## Na₂PdBr₆ (space group R-3, no. 148)
rev-vdW-DF2 results
calculated Eg (direct): 1.131 eV